Simulation summary

Ca2FeVO6 in P21/c, no. 14 / r²SCAN+U / energy above hull: 55 meV/atom / density: 4.32 g/cm³
amorphous Sb22Ge20Se43S15 / r²SCAN+rVV10 (remark: a learned potential made the glass; its conductivities tend to be high) / Cahill-Pohl minimum thermal conductivity at 300 K: 0.29 W/(m K) / Cahill-Pohl minimum thermal conductivity at high temperature: 0.29 W/(m K) / longitudinal speed of sound: 2.40 km/s / transverse speed of sound: 1.29 km/s
Sr2GeS4 in Pnma, no. 62 / r²SCAN+rVV10 / field gradient Vzz (Ge): 2.10 ×10²¹ V/m² / field gradient's asymmetry (Ge): 0.91 / quadrupole coupling size (Ge): 9.96 MHz / highest NQR line (Ge): 1.54 MHz
alpha-Al4SiC4, C antisite on the Si site (CSi), in the growth limit that most favours this defect / r²SCAN with HSE06 band edges / formation energy with Fermi level at valence band top (charge +1): 3.94 eV / formation energy with Fermi level at valence band top (charge 0): 4.36 eV / formation energy with Fermi level at valence band top (charge -1): 6.44 eV